Simulation summary

We ran GFN1-xTB (tight binding) on WTiSSe3 (P3m1) and found that its unit cell volume is 109.2 Å³, its number of formula units Z is 1 and its volume per atom is 18.20 Å³. We ran DFT (PBEsol) on Ba2GaVO6 (Fm-3m) and found that its conventional cell volume (40 atoms) is 484.6 Å³ and its volume per atom is 12.11 Å³. We ran r²SCAN+U on MoPO4 (Imma) and found that its unit cell volume is 984.2 Å³ and its number of formula units Z is 12. When MgHgTe2 (P-4m2) is calculated with PET-OMAD-S (machine-learned potential), the cell volume is 135.8 Å³ and the number of atoms in the cell is 4.